When LuMn6Ge6 (space group P6/mmm) is calculated with DFT (r2SCAN), the volume scaling exponent of the magnetic moment is 0.99 and the B is 136 GPa. We ran DFT (r2SCAN) on lanthanum rhodium germanide (La6RhGe2) (space group No. 189) and found that its volume scaling exponent of the magnetic moment is 11.6 and its B is 54.4 GPa.